Calculated properties

[r²SCAN+D4] GaAlS3 (gallium aluminum sulfide) [P-3m1, No. 164]: magnetic moment = 0.00 μB per formula unit
[r²SCAN] Sr3Ag2Fe2O5Se2 [I4/mmm, No. 139]: total magnetic moment = 0.00 μB/formula unit
[PBEsol] intermetallic Y3Mn2In3 [P-62m, No. 189] (remark: another spin order may be lower): total magnetic moment = 5.96 μB per formula unit
[r²SCAN] LaC8 (lanthanum carbide) [P6/mmm, No. 191]: total spin moment per formula unit = 0.00 μB
[r²SCAN+rVV10] Cs2GeSe3 [P2_1/c, No. 14]: total spin moment = 0.00 μB/formula unit
[r²SCAN] MgSe [Pm-3n]: net moment per formula unit = 0.00 μB
[LDA] intermetallic MnCo2Zn4 [R-3m, No. 166] (remark: another spin order may be lower): net magnetic moment = 3.94 μB/formula unit
[r²SCAN] Gd2Yb5O8 (gadolinium ytterbium oxide) [Cmmm, No. 65]: magnetic moment per formula unit = 0.02 μB